Calculated properties

Li2MgBr4 (Cmmm) | r2SCAN with HSE06 band edges | p-type pinning energy E_pin(p) − E_VBM 0.99 eV | n-type doping limit below the CBM 1.48 eV
O₃PdSe (P2₁/m, #11) | r2SCAN+rVV10 with HSE06 band edges | p-type pinning energy E_pin(p) − E_VBM -0.29 eV | n-type doping limit below the CBM 0.54 eV